First-principles data

SevenNet-l3i5 (machine-learned potential) run on Ti4FeAl2O in P-3m1, trigonal finished: volume of the unit cell = 117.8 Å³, number of atoms in the cell = 8, volume per atom = 14.73 Å³
r²SCAN run on TiH3 in Pm-3n, cubic finished: volume of the unit cell = 45.28 Å³, number of atoms in the cell = 8, volume per atom = 5.660 Å³
r²SCAN run on CaPtOF2 in P2_1/c, monoclinic finished: volume of the unit cell (Z = 16) = 1062 Å³
MACE-MPA-0+D3(BJ) (machine-learned potential) run on Sr3ZrTi2O9 in Cmmm finished: volume of the unit cell = 385.7 Å³, number of atoms in the cell = 30
HSE run on Lu4Te3S3 in Pm finished: volume of the unit cell = 294.1 Å³, number of formula units Z = 1
r2SCAN+rVV10 run on Na2PbBr4 in Fd-3m, cubic finished: volume of the unit cell (Z = 8) = 1859 Å³, volume per atom = 33.19 Å³
HSE run on ZrAuGa in F-43m, cubic finished: volume of the unit cell = 245.2 Å³, number of formula units Z = 4
MACE-MPA-0 (machine-learned potential) run on Sc3ZnS in Cmcm, orthorhombic finished: volume of the unit cell = 406.9 Å³, number of atoms in the cell = 20
vdW-DF3-opt2 run on YScZn2 in Fm-3m, cubic finished: volume of the unit cell (Z = 4) = 321.5 Å³
optB88-vdW run on SnPbSi in P3m1 finished: volume of the unit cell (Z = 2) = 197.1 Å³
HSE run on K2CuCoH6 in P-3m1, trigonal finished: volume of the unit cell = 128.8 Å³, number of formula units Z = 1
PET-OMat-S+D3(BJ) (machine-learned potential) run on GeSSe in P3m1 finished: volume of the unit cell = 63.58 Å³, number of formula units Z = 1
GFN1-xTB (tight binding) run on GaAl3P3As in Pm, monoclinic finished: volume of the unit cell = 173.5 Å³, number of formula units Z = 1, volume per atom = 21.69 Å³
r²SCAN run on kuznetsovite (Hg3(AsO4)Cl) finished: volume of the unit cell = 606.2 Å³, number of atoms in the cell = 36
r²SCAN run on Co5Ni4 in I4/mmm finished: volume of the unit cell (18 atoms) = 190.8 Å³, volume per atom = 10.60 Å³
GGA-PBE run on BiI3 in Pm-3m, cubic finished: volume of the unit cell = 137.7 Å³, number of atoms in the cell = 4, volume per atom = 34.43 Å³
EAM (force field) run on Fe7Co in Pmmm, orthorhombic finished: volume of the unit cell = 93.97 Å³, number of atoms in the cell = 8
GGA-PBE run on Zr2RuH in I4/mcm, tetragonal finished: volume of the unit cell = 245.8 Å³, number of atoms in the cell = 16
r²SCAN run on SrCuNpSe4 in P2_1/m, monoclinic finished: volume of the unit cell = 345.5 Å³, number of atoms in the cell = 14
r2SCAN+D4 run on AgSiSb in R3m, rhombohedral finished: volume of the unit cell (hexagonal axes) = 252.6 Å³, number of formula units Z = 3
GGA-PBEsol run on LuAuSn in F-43m finished: volume of the unit cell (12 atoms) = 282.0 Å³
r²SCAN run on KNaPbF6 in P-31c finished: volume of the unit cell = 324.0 Å³, number of atoms in the cell = 18, volume per atom = 18.00 Å³
HSE06+D3(BJ) run on InSbS3 in C2/m finished: volume of the unit cell = 462.1 Å³, number of formula units Z = 4
HSE run on Cs4CdIn2Cl12 in R-3m, rhombohedral finished: volume of the unit cell (hexagonal axes) = 1773 Å³, number of atoms in the cell = 57
PET-OMat-S (machine-learned potential) run on K2LiBiCl6 in P4/mmm, tetragonal finished: volume of the unit cell (Z = 1) = 316.5 Å³
r²SCAN run on PtSnSe in R3, rhombohedral finished: volume of the unit cell (hexagonal axes) = 756.4 Å³, number of atoms in the cell = 36
LDA run on NbPtCu4 in F-43m, cubic finished: volume of the unit cell = 298.2 Å³, number of formula units Z = 4
r2SCAN+D3(BJ) run on ordered In0.5Ga0.5Te in R3m, rhombohedral finished: volume of the unit cell (hexagonal axes) = 397.3 Å³, number of atoms in the cell = 12
r²SCAN run on Cd2HgSeTe2 in Cm finished: volume of the unit cell = 397.4 Å³, number of formula units Z = 2
r2SCAN+U run on Cs2Fe2P3O8F7 in Aea2, orthorhombic finished: volume of the unit cell (Z = 4) = 1396 Å³
r²SCAN run on TiNbRu2 in Fm-3m, cubic finished: volume of the unit cell (Z = 4) = 241.8 Å³
r²SCAN run on Ta2WRe in Fm-3m, cubic finished: volume of the unit cell = 263.0 Å³, number of formula units Z = 4, volume per atom = 16.44 Å³